Calculated properties

With GGA-PBEsol, we obtain for MgPtBe₂ in Cmcm a formation energy per atom of -0.38 eV/atom.
Calculations on SrZnSi in P63/mmc with r²SCAN-L yield a formation energy per atom of -0.50 eV/atom.
Calculations on ScNiB3 in Cmcm with r²SCAN yield a formation energy per atom of -0.60 eV/atom.
With r²SCAN, we obtain for LaRhPdSi2 in I-4m2 a formation energy per atom of -0.99 eV/atom.
Calculations on FeOF₃ in P-1 with r²SCAN+U+rVV10 yield a formation energy per atom of -2.04 eV/atom.
Calculations on BaCoRuAs₂ in I-4m2 with r²SCAN yield a formation energy per atom of -0.71 eV/atom.
With r²SCAN+rVV10, we obtain for CsLiPaS₃ in Cmcm a formation energy per atom of -1.80 eV/atom.
Calculations on La6RuPt3 in P21/c with r²SCAN yield a formation energy per atom of -0.85 eV/atom.
With SOGGA11, we obtain for CaAlGaSe₄ in Ama2 a formation energy per atom of -1.03 eV/atom.
Calculations on Y₂MgSn in P4/mmm with r²SCAN yield a formation energy per atom of -0.50 eV/atom.
With r²SCAN, we obtain for CuZn₂Ga₈ in C2/m a formation energy per atom of 0.06 eV/atom.
Calculations on C₂H₆O₂N₄ in P2₁/c with r²SCAN+rVV10 yield a formation energy per atom of -0.36 eV/atom.